- NiAs-type TiTe in P63/mmc: PBEsol+DMFT electronic specific heat coefficient 6.296 mJ/(mol K²)
- HfMoVN3 in Imm2: PBEsol+DMFT electronic specific heat coefficient 11.934 mJ/(mol K²)
- NbWCo4 in F-43m: PBEsol+DMFT electronic specific heat coefficient 37.422 mJ/(mol K²)
- Hf4MoN3 in P63/mmc: PBEsol+DMFT electronic specific heat coefficient 16.896 mJ/(mol K²)
- CrCo4 in I4/m: PBEsol+DMFT electronic specific heat coefficient 41.565 mJ/(mol K²)
- Co5Ir in C2/m: PBEsol+DMFT electronic specific heat coefficient 62.76 mJ/(mol K²)
- Zr6NiGa2 in P-62m: PBEsol+DMFT electronic specific heat coefficient 24.588 mJ/(mol K²)
- FeMn4 in I4/m: PBEsol+DMFT electronic specific heat coefficient 36.940 mJ/(mol K²)
- HfTaMo2Ge2 in P4mm: PBEsol+DMFT electronic specific heat coefficient 10.482 mJ/(mol K²)
- SrNi2O6 in P-31m, fixed SrPt2O6 cell: PBEsol+DMFT electronic specific heat coefficient 25.371 mJ/(mol K²)
- MoPtAl2 in P4/mmm, fixed MoCuAl2 cell: PBEsol+DMFT electronic specific heat coefficient 9.692 mJ/(mol K²)
- Fe3Pb2Ge in P-6m2: PBEsol+DMFT electronic specific heat coefficient 182.82 mJ/(mol K²)
- RuAl2 in I4/mmm: PBEsol+DMFT electronic specific heat coefficient 0.657 mJ/(mol K²)
- ZrNbI6 in P-31m: PBEsol+DMFT (remark: doubtful: the result may owe much to the strain of another method's geometry) electronic specific heat coefficient 65.968 mJ/(mol K²)
- Ni3Pb in Pm-3m: PBEsol+DMFT electronic specific heat coefficient 9.480 mJ/(mol K²)
- Mo4Se3 in R-3m: PBEsol+DMFT electronic specific heat coefficient 8.792 mJ/(mol K²)
- Ru2RhAl3 in Cmmm: PBEsol+DMFT electronic specific heat coefficient 9.942 mJ/(mol K²)
- Ti2PtAl3 in P63/mmc, (10-10) surface plane, 8.9 Å thin film: PBEsol+DMFT electronic specific heat coefficient 21.354 mJ/(mol K²)
- NbSn4 in I-42m: PBEsol+DMFT electronic specific heat coefficient 6.875 mJ/(mol K²)
- ZrCo2Ni4, (101) surface slab, ~11 Å thick, indexed on the ordered crystal's axes, outermost Ni replaced by Pt: PBEsol+DMFT electronic specific heat coefficient 71.54 mJ/(mol K²)
- HfTa2CrC3 in R3m: PBEsol+DMFT electronic specific heat coefficient 22.743 mJ/(mol K²)
- TiAl3-type VPt3, biaxial ε∥ = +2%, (100) plane: PBEsol+DMFT electronic specific heat coefficient 17.648 mJ/(mol K²)
- WCoPt2 in P4/mmm: PBEsol+DMFT (remark: not the ground state) electronic specific heat coefficient 18.252 mJ/(mol K²)
- NbHgI4 in C2/m: PBEsol+DMFT electronic specific heat coefficient 13.386 mJ/(mol K²)
- ScTiNi in P-62m, (10-10) surface plane, 3.6 Å thin film: PBEsol+DMFT electronic specific heat coefficient 21.351 mJ/(mol K²)
- Ta4CrMn in P4/mmm: PBEsol+DMFT electronic specific heat coefficient 12.756 mJ/(mol K²)
- HfVSe4 in P21/m, isolated sheet, 1L nanosheet: PBEsol+DMFT electronic specific heat coefficient 25.350 mJ/(mol K²)
- Mg2Co2Ge in P4/mbm: PBEsol+DMFT electronic specific heat coefficient 15.250 mJ/(mol K²)
- NiPtAl2O8 in Pmmm: PBEsol+DMFT electronic specific heat coefficient 14.06 mJ/(mol K²)
- VPtGe in P21/m, +1.5% biaxial strain in the (100) plane: PBEsol+DMFT electronic specific heat coefficient 5.373 mJ/(mol K²)
- TaNiCuAl in F-43m, fixed TaIrCuAl cell: PBEsol+DMFT electronic specific heat coefficient 4.892 mJ/(mol K²)
- Co2Ge in Pnma, (100) surface, 4.9 Å film: PBEsol+DMFT electronic specific heat coefficient 63.21 mJ/(mol K²)